Calculated properties

At the r²SCAN level, MgCuGe (I4/mmm) shows a mean Bader effective charge QB of Mg of 1.60 e, a mean Bader effective charge QB of Cu of -0.39 e and a mean Bader effective charge QB of Ge of -1.21 e.

According to r²SCAN, BaRh2GaAs (I4mm) has a mean Bader effective charge QB of Ba of 1.31 e, a mean Bader effective charge QB of Rh of -0.49 e, a mean Bader effective charge QB of Ga of 0.07 e and a mean Bader effective charge QB of As of -0.40 e.

According to r2SCAN+rVV10, NpBiAgS4 (No. 74) has a mean Bader effective charge QB of Ag of 0.51 e, a mean Bader effective charge QB of Bi of 1.37 e, a mean Bader effective charge QB of Np of 2.03 e and a mean Bader effective charge QB of S of -0.98 e.

According to r²SCAN, Al3RuNb12 (No. 47) has a mean Bader effective charge QB of Nb of 0.21 e, a mean Bader effective charge QB of Ru of -1.67 e and a mean Bader effective charge QB of Al of -0.28 e.

According to r2SCAN+U, MoNb2O6 (No. 12) has a mean Bader effective charge QB of Nb of 2.65 e, a mean Bader effective charge QB of Mo of 2.05 e and a mean Bader effective charge QB of O of -1.22 e.

At the r²SCAN level, Au8Ni4La (No. 139) shows a mean Bader effective charge QB of La of 1.78 e, a mean Bader effective charge QB of Ni of 0.25 e and a mean Bader effective charge QB of Au of -0.35 e.

According to r²SCAN, ZnTeO4 (No. 15) has a mean Bader effective charge QB of Zn of 1.41 e, a mean Bader effective charge QB of Te of 3.40 e and a mean Bader effective charge QB of O of -1.20 e.

According to r²SCAN, TiNbNi6 (P-6m2) has a mean Bader effective charge QB of Ti of 1.49 e, a mean Bader effective charge QB of Nb of 1.28 e and a mean Bader effective charge QB of Ni of -0.46 e.

At the r²SCAN level, SrCrRuP2 (I-4m2) shows a mean Bader effective charge QB of Sr of 1.44 e, a mean Bader effective charge QB of Cr of 0.88 e, a mean Bader effective charge QB of Ru of -0.27 e and a mean Bader effective charge QB of P of -1.02 e.

According to r2SCAN+rVV10, PdHoLaTe3 (No. 11) has a mean Bader effective charge QB of La of 1.67 e, a mean Bader effective charge QB of Ho of 1.73 e, a mean Bader effective charge QB of Pd of -0.41 e and a mean Bader effective charge QB of Te of -1.00 e.

According to r²SCAN, Co7La3B2 (No. 12) has a mean Bader effective charge QB of La of 1.13 e, a mean Bader effective charge QB of Co of -0.33 e and a mean Bader effective charge QB of B of -0.53 e.

According to r²SCAN, ZnCu3 (No. 59) has a mean Bader effective charge QB of Cu of -0.08 e and a mean Bader effective charge QB of Zn of 0.23 e.